DFT results

With DFT (r2SCAN), we obtain for Cu12GaAl3 [P4/mmm] a reflectivity (450 nm) of 52 %, a reflectivity (550 nm) of 47 %, a reflectivity (633 nm) of 76 % and a reflectivity (650 nm) of 82 %. With DFT (r2SCAN), we obtain for MgZn5S6 [C2/m, #12] (remark: doubtful) a directional harmonic mean hole mass ⟨1/m_h*⟩⁻¹ of 0.538 m₀. Calculations on β-Zn2V2O7 [C2/m] (+5.4% shear strain between [010] and [100]) with HSE06+BSE yield an E_b (lowest direct exciton) of 1.118 eV, a lowest optically allowed excitonic transition energy of 2.939 eV and a n(589 nm) with excitonic effects of 2.226. Calculations on InPbS2Cl [P21/m, #11] with r2SCAN+rVV10 shifted to the HSE06 gap yield a theoretical onset–gap separation (E_onset − E_gap) of 0.78 eV, a direct absorption edge (α = 10 μm⁻¹) of 3.58 eV, a 589 nm absorption coefficient due to k-conserving transitions of 0.00 per μm and a limiting efficiency of a 0.5-micrometre-thick solar cell based on the direct absorption spectrum of 3.9 %. Calculations on U2BaCs2O7 [I4/mmm, #139] with r2SCAN+U yield a CBM effective mass of 4.20 m₀. Calculations on Bi2Se3(0001)/SnS(100) with r2SCAN+rVV10 yield a work of separation (WoS) of 0.30 J/m2 and a shortest distance across the interface of 3.30 Å. With DFT (r2SCAN), we obtain for Mn2FeIr9 [P4/mmm] a Mn-3d N(E_F) per eV per Mn atom of 0.53, a Fe-3d N(E_F) per eV per Fe atom of 0.40 and an Ir-5d N(E_F) per eV per Ir atom of 0.87. With RPBE, we obtain for a (100) slab of PtSbSe [P213, #198] (remark: on (100), C next to Pt, H to Se) a dissociative chemisorption energy of CH4 with fragments on neighbouring sites at the RPBE level of 1.66 eV.